Simulation summary

At the r2SCAN+SOC level, C₄H₆N₁₁NaO₂ (C2/c, no. 15) shows a VB spin splitting of 0.00 meV, a VB spin-splitting coefficient α of 0.00 eV Å, a conduction-band spin splitting of 0.00 meV and a conduction band spin splitting parameter α_c of 0.00 eV Å.